DFT results

When Bi14Mo5O36 (C2) is calculated with DFT (r2SCAN), the compression modulus is 73 GPa.
We ran DFT (r2SCAN) on Ba2Au4Ga3Ge (P-4m2) and found that its intensity reflection coefficient at 450 nm is 62 %, its intensity reflection coefficient at 550 nm is 66 %, its intensity reflection coefficient at 633 nm is 64 % and its intensity reflection coefficient at 650 nm is 63 %.